Calculated properties

| Formula | Symmetry | Functional | Remark | Result |
|---|---|---|---|---|
| 8H-ZnS | - | PET-OMat-S (machine-learned potential) | - | volume of the conventional unit cell (16 atoms) 323.4 Å³; volume per atom 20.21 Å³ |
| α-cristobalite SiO2 | - | hybrid DFT (HSE06) | - | volume of the conventional unit cell 181.8 Å³; number of atoms in the cell 12 |
| Ag3I2ClBr6 | C2/m | DFT (PBEsol) | - | volume of the conventional unit cell 696.8 Å³; number of atoms in the cell 24; volume per atom 29.03 Å³ |
| ordered TiS1.5Se0.5 | P3m1 | GFN1-xTB (tight binding) | doubtful: it relaxed to a cell whose proportions differ from the given one's by over 8% | volume of the conventional unit cell 105.3 Å³; number of atoms in the cell 6 |